C6H7FO3 (P1), at 1 GPa by HSE06+BSE -> Eb^exc of the direct-exciton ground state 2.329 eV, refractive index at 589 nm including excitonic effects 1.675
magnesium titanate (C2/m) by G0W0+BSE -> Eb^exc of the direct-exciton ground state 1.604 eV, energy of the lowest optically active exciton 4.922 eV, refractive index at 589 nm including excitonic effects 1.913; vs measured: MgTiO3 (geikielite (hexagonal), R-3): refractive index = 2.19 (mean index)
Ca2CdO3 (P-3m1), on the lattice of Ca2MgO3 by G0W0+BSE -> Eb^exc of the direct-exciton ground state 0.659 eV, refractive index at 589 nm including excitonic effects 2.050
α-carbon tetrafluoride (C2/c), at 1.5 GPa by HSE06+BSE -> Eb^exc of the direct-exciton ground state 3.386 eV, energy of the lowest optically active exciton 9.838 eV, refractive index at 589 nm including excitonic effects 1.372
C2H18HgN2O12S2 (P-1), at 1 GPa by G0W0+BSE -> Eb^exc of the direct-exciton ground state 1.780 eV, refractive index at 589 nm including excitonic effects 1.607
NaLiSnF6 (P312), in the unit cell of NaLiTiF6 by G0W0+BSE -> Eb^exc of the direct-exciton ground state 2.537 eV, energy of the lowest optically active exciton 7.756 eV, refractive index at 589 nm including excitonic effects 1.440
Cs3SO4H (P-43m) by HSE06+BSE -> Eb^exc of the direct-exciton ground state 0.911 eV, energy of the lowest optically active exciton 3.319 eV, refractive index at 589 nm including excitonic effects 1.692
cesium cyanide (Pmmn) by HSE06+BSE -> Eb^exc of the direct-exciton ground state 3.034 eV, energy of the lowest optically active exciton 3.753 eV, refractive index at 589 nm including excitonic effects 1.582
C2H6Zn (P2_1/c), at 1.5 GPa by HSE06+BSE -> Eb^exc of the direct-exciton ground state 1.136 eV, energy of the lowest optically active exciton 4.901 eV, refractive index at 589 nm including excitonic effects 1.949
2H-SnS2 (P-3m1), +1.2% shear strain between [1-100] and [11-20] by HSE06+BSE -> Eb^exc of the direct-exciton ground state 0.421 eV
UBi2O6 (P-3m1) by HSE06+BSE (remark: doubtful) -> Eb^exc of the direct-exciton ground state 0.304 eV, refractive index at 589 nm including excitonic effects 2.760
K2Hf2O5 (C2/m) by HSE06+BSE -> Eb^exc of the direct-exciton ground state 0.777 eV, energy of the lowest optically active exciton 4.394 eV, 589 nm reflectivity 8.183 %, refractive index at a wavelength of 589 nm 1.801